Computed values

A P atom occupying a Se lattice site (P_Se) in ordered Mg0.5Cd0.5Te0.25Se0.75 (space group C2) was studied in the study of a defect (r²SCAN+rVV10, along one configuration coordinate), where its full width at half-maximum (FWHM) of the defect-related PL band at 300 K equals 0.35 eV and its total Huang-Rhys (HR) factor of the defect centre equals 14.9.